We ran r2SCAN+SOC on Bi$_2$MnGeS$_6$ (R3) and found that its magnetic anisotropy constant is 0.073 MJ/m³ and its magnetic anisotropy energy is 0.10 meV per magnetic atom.
When V2Pd9Pt (P4/mmm) is calculated with r2SCAN+SOC, the magnetic anisotropy constant is 0.22 MJ/m³ and the magnetic anisotropy energy is 0.12 meV per magnetic atom.
When Zr$_4$FeZn$_3$ (P4/mmm) is calculated with r2SCAN+SOC, the magnetic anisotropy constant is 0.11 MJ/m³.
We ran r2SCAN+SOC on NbMnRh6 (P4/mmm) and found that its magnetic anisotropy constant is 0.61 MJ/m³ and its magnetic anisotropy energy is 0.43 meV per magnetic atom.